Simulation summary

[r2SCAN+SOC] marcasite-type RuP2 [Pnnm, #58] (remark: The undoped crystal's own electrons and holes change the coefficient by 10 μV/K or more up to 10¹⁸ per cm³ at 600 K and up to 10¹⁹ at 900 K, and the second set's often at heavier doping and lower temperature too. Those values hang on the gap, and on giving electrons and holes the same relaxation time. r2SCAN usually makes a gap too narrow. HSE06 gives these bands a gap of 1.05 eV): undoped Seebeck coefficient (300 K) = 414 μV/K, undoped Seebeck coefficient (600 K) = 197 μV/K, undoped Seebeck coefficient (900 K) = 91 μV/K
[PET-OMat-S+D3(BJ) (machine-learned potential)] Cd4Hg2SeSTe4 [C222, #21], biaxial ε∥ = +0.5%, (001) plane: energy relative to the unstrained cell = 0.182 meV/atom, mean in-plane stress, positive in tension = 0.179 GPa
[r²SCAN] Y3Al3Si2 [Cmcm, #63]: states at the Fermi level per eV per atom of its element (Y 4d) = 0.67, states at the Fermi level per eV per atom of its element (Al 3p) = 0.24, states at the Fermi level per eV per atom of its element (Si 3p) = 0.12
[r²SCAN] ordered Sn0.5Ge0.5O2 (100) surface [Cmmm, #65], outermost layer O, subsurface SnGeO2, from the bulk band edges: surface ionization energy = 8.65 eV
[r²SCAN] Y5Si3C [P63/mcm]: wavelength (dip in reflectance) = 690 nm, reflectance (dip in reflectance) = 41 %
[r²SCAN] Rb3NaIr2O8 [C2/m], 193Ir Mössbauer spectrum: isomer shift against Ir metal (Ir) = 2.08 mm/s
[HSE06] Ca6SnGeO2 [P4/mmm, #123], 1:1 superlattice: density = 3.530 g/cm³, mean distance to the nearest neighbour = 2.585 Å, lattice constant a = 6.759 Å, lattice constant c = 4.775 Å, mean distance from Sn to its 12 nearest neighbours = 3.394 Å, mean distance from Ge to its 12 nearest neighbours = 3.363 Å
[r²SCAN] Ba6Zn7F26 [C2/m]: gap slope with pressure = 46.3 meV/GPa, calculated gap slope with log volume = -3.21 eV, calculated least direct gap slope with log volume = -3.10 eV, hydrostatic bulk modulus = 69.3 GPa
[r2SCAN with HSE06 band edges] CaAgScS3 [P2_1/m, #11], Li substitutional on Ca: transition level above valence band (0/-1) = 0.02 eV, transition level below conduction band (0/-1) = 1.54 eV
[the Boltzmann equation for a metal (on r2SCAN's electron-phonon coupling, with PBEsol's spin-orbit correction)] HfZrTi2P2 [I4mm]: mean free path of electrons at 300 K in r2SCAN, with any correction for spin-orbit coupling = 9.7 nm, phonon-limited resistivity at 300 K = 19.35 μΩ cm, resistivity at 300 K of a square wire 8 nm wide in r2SCAN, with any correction for spin-orbit coupling = 30.8 μΩ cm, Drude lifetime of the electrons at 300 K in r2SCAN, with any correction for spin-orbit coupling = 19.0 fs, ratio of the highest to the lowest resistivity by direction in r2SCAN, with any correction for spin-orbit coupling = 3.93, phonon-limited resistivity at 300 K along the best direction in r2SCAN, with any correction for spin-orbit coupling = 14.54 μΩ cm
[r²SCAN] SrLa2ZrO6 [R3, #146], for T = 300 K: lattice thermal conductivity (a) = 5.1 W/(m K), lattice thermal conductivity (b) = 5.1 W/(m K), lattice thermal conductivity (c) = 3.6 W/(m K)
[r2SCAN+rVV10] Rb2PbHBr5 [Cmc21]: energy above hull = 32 meV/atom, cohesive energy = 2.91 eV/atom, density = 4.42 g/cm³, formation energy with spin-orbit coupling = -1.261 eV/atom
[r²SCAN] Mg2CdTe3 [Cmc2_1, #36]: bulk modulus = 38 GPa
[r²SCAN] Zr4GaSb [P4/mcc]: density of states within about 0.4 eV of the Fermi level = 0.635 states/eV per atom
[r2SCAN+rVV10] Sn2Sb2Se5 [P-3m1, #164]: bulk modulus = 40 GPa
[r²SCAN] Sc3HfH8 (213) surface [I4/mmm, #139]: surface energy = 1.43 J/m2